InGaTe3 (Cc) / r²SCAN and r²SCAN+rVV10 / static ε_r 13.3
Rb4Th2(P2Se6)3 (P-1), P vacancy, site 2i at 0.22 0.09 0.85, in the growth that favours it most / r²SCAN+rVV10 with HSE06 band edges (remark: further charges may be stable) / formation energy with the Fermi level at midgap 1.14 eV
Cu2Ga2SO3 (Cm) / DFT-PBEsol / Hill-averaged shear modulus G_H 31.56 GPa / VRH-averaged elastic modulus E 86.22 GPa / Voigt-Reuss-Hill Poisson ratio ν_VRH 0.366 / v_L (polycrystal) 4.998 km/s / polycrystalline transverse sound velocity 2.296 km/s / Debye temperature from elastic wave velocities 336.3 K
C17H15N5O2 (P1) / r²SCAN+rVV10 / conduction-band effective mass along the [1−10] axis 2.4 mₑ / effective electron mass at 11° to the [110] direction 27 mₑ